Computed values

Task: estimate the PET-OMAD-S (machine-learned potential) result for ZrNb2Si2 (space group P4/mbm, no. 127).
Answer: cell volume V (10 atoms) 163.7 Å³

Task: estimate the r²SCAN result for hafnium indium carbide MAX phase.
Answer: cell volume (8 atoms) 140.5 Å³ and volume per atom 17.56 Å³

Q: What does PBEsol give for MgCdZnTe3 (space group P2, no. 3)?
A: The cell volume V is 169.3 Å³ and the number of atoms in the cell is 6.

Q: What does r²SCAN give for K2MgPt2O6 (space group C2/m, no. 12)?
A: The conventional cell volume (22 atoms) is 302.5 Å³.

Task: estimate the PBEsol result for ordered Hg0.25Cd0.75Se0.25Te0.75 (space group P3m1, no. 156).
Answer: unit cell volume 261.8 Å³ and number of atoms in the cell 8

Q: What does LDA give for HfZr2In (space group P4/mmm, no. 123)?
A: The conventional cell volume (Z = 1) is 82.15 Å³.

Q: What does BLYP give for Ni3Pb (space group Pm-3m)?
A: The unit cell volume (Z = 1) is 59.14 Å³ and the volume per atom is 14.79 Å³.

Task: estimate the PBE+D3(BJ) result for VW2MoS8 (space group P-6m2, no. 187).
Answer: volume of the conventional unit cell (Z = 1) 205.6 Å³

Task: estimate the HSE06 result for Mg2CoIrSn2 (space group P-4m2).
Answer: volume of the conventional unit cell 112.5 Å³, number of formula units Z 1 and volume per atom 18.75 Å³

Q: What does PBEsol give for ordered ZnS0.5Te0.5 (space group P3m1, no. 156)?
A: The unit cell volume (4 atoms) is 93.84 Å³.

Q: What does r²SCAN+D3(BJ) give for TaPtSe4 (space group P2/m, no. 10)?
A: The unit-cell volume (6 atoms) is 136.2 Å³.

Task: estimate the PBEsol result for indium antimonate (InSbO4) (space group P3121, no. 152).
Answer: unit-cell volume (18 atoms) 298.6 Å³